{"compound": "hafnium zirconate", "space_group": "Pc", "system": "tantalum substituting for hafnium neighboring strontium substituting for hafnium (TaHf–SrHf), modeled as an ordered alloy", "method": "HSE06", "remark": "the host may rearrange around Sr_Hf–Ta_Hf(+1)", "total magnetic moment in charge state +1 [μ_B]": 0}
{"compound": "zinc-blende ZnSe", "space_group": "F-43m", "system": "indium substituting for zinc neighboring chlorine substituting for selenium (InZn–ClSe)", "method": "HSE06", "total magnetic moment in charge state +2 [μ_B]": 0, "total magnetic moment in charge state 0 [μ_B]": 0}
{"compound": "elemental silicon-I", "system": "oxygen interstitial neighboring a nitrogen interstitial (O_i–N_i)", "method": "HSE06", "total magnetic moment in charge state +1 [μ_B]": 0, "total magnetic moment in charge state -1 [μ_B]": 0}
{"compound": "monoclinic HfO2", "space_group": "P21/c", "system": "In on Hf's site", "method": "HSE06", "remark": "the host may rearrange around In_Hf(+1)", "total magnetic moment in charge state +1 [μ_B]": 2}
{"compound": "hexagonal lanthanum sesquioxide", "system": "nitrogen substituting for oxygen neighboring aluminum substituting for lanthanum (NO–AlLa)", "method": "HSE06", "remark": "Al_La–N_O(+5) may not be converged", "total magnetic moment in charge state +5 [μ_B]": 0}
{"compound": "cassiterite (tin(IV) oxide)", "system": "nitrogen substituting for oxygen neighboring gallium substituting for tin (NO–GaSn)", "method": "HSE06", "remark": "Ga_Sn–N_O(+4) may not be converged", "total magnetic moment in charge state +4 [μ_B]": 0}
{"compound": "zinc-blende gallium monoarsenide", "space_group": "F-43m", "system": "selenium substituting for arsenic neighboring oxygen substituting for arsenic (SeAs–OAs)", "method": "HSE06", "remark": "the host may rearrange around O_As–Se_As(0)", "total magnetic moment in charge state 0 [μ_B]": 0}
{"compound": "cubic boron monoarsenide", "system": "hydrogen interstitial neighboring an arsenic-site vacancy (H_i–V_As)", "method": "HSE06", "remark": "v_As–H_i can rearrange into a lower defect", "total magnetic moment in charge state +1 [μ_B]": 1}
{"compound": "rhombohedral LaAlO3", "space_group": "R-3c", "system": "Si on Al's site next to interstitial H", "method": "HSE06", "total magnetic moment in charge state 0 [μ_B]": 0}
{"compound": "wurtzite aluminium nitride", "space_group": "P63mc", "system": "aluminum-site vacancy neighboring hafnium substituting for aluminum (VAl–HfAl)", "method": "HSE06", "total magnetic moment in charge state 0 [μ_B]": 2, "total magnetic moment in charge state -1 [μ_B]": 1, "total magnetic moment in charge state -2 [μ_B]": 0}
{"compound": "wurtzite gallium mononitride", "system": "magnesium substituting for gallium neighboring magnesium substituting for gallium (MgGa–MgGa)", "method": "HSE06", "total magnetic moment in charge state -1 [μ_B]": 1, "total magnetic moment in charge state -2 [μ_B]": 0}
{"compound": "bixbyite diindium trioxide", "space_group": "Ia-3", "system": "indium-site vacancy neighboring nitrogen substituting for oxygen (VIn–NO)", "method": "HSE06", "total magnetic moment in charge state +4 [μ_B]": 0, "total magnetic moment in charge state +2 [μ_B]": 0, "total magnetic moment in charge state 0 [μ_B]": 2}